[PBEsol] Cu8Ni [I4/mmm]: volume of the conventional unit cell = 201.2 Å³, number of atoms in the cell = 18, volume per atom = 11.18 Å³
[optB88-vdW] scandium monosulfide [P6_3/mmc]: unit-cell volume (Z = 2) = 72.64 Å³
[r2SCAN+D3(BJ)-ATM] K2O6RuTi [Fm-3m]: cell volume (Z = 4) = 463.5 Å³
[HSE06] AuIn3Zr4 [P4/mmm]: cell volume V (8 atoms) = 169.7 Å³, volume per atom = 21.21 Å³
[r2SCAN] ordered Mg0.8Zn0.2O [I4/m]: unit cell volume (20 atoms) = 186.8 Å³
[SevenNet-0 (machine-learned potential)] Hg2SeTe4Zn3 [Imm2]: volume of the conventional unit cell = 621.6 Å³, number of formula units Z = 2
[HSE06] Br2Ca2O2Zn [C2/m]: volume of the unit cell = 277.2 Å³, number of formula units Z = 2, volume per atom = 19.80 Å³
[r2SCAN+rVV10] K3Pr2DyTe6 [C2/m]: cell volume (Z = 2) = 877.0 Å³
[r2SCAN] HfPdCuIn [F-43m]: unit-cell volume = 268.8 Å³, number of atoms in the cell = 16, volume per atom = 16.80 Å³
[PBEsol] B1 indium(III) nitride: cell volume V (8 atoms) = 100.6 Å³, volume per atom = 12.57 Å³
[r2SCAN] SrCu4As2 [R-3m]: conventional cell volume (hexagonal axes, 21 atoms) = 353.4 Å³
[r2SCAN] AgAsS4Zn [I-4]: unit cell volume = 324.1 Å³, number of atoms in the cell = 14
[r2SCAN] As4Ga2In5Sb3 [R3m]: cell volume (hexagonal axes) = 1244 Å³, number of atoms in the cell = 42, volume per atom = 29.63 Å³
[r2SCAN+rVV10] Y6MnBi2 [P-62m]: unit cell volume (9 atoms) = 259.5 Å³
[MACE-MPA-0 (machine-learned potential)] ErNbS4 [I-4m2]: unit cell volume (Z = 2) = 307.2 Å³
[rVV10] carbon disulphide [Pnma]: cell volume V = 299.9 Å³, number of formula units Z = 4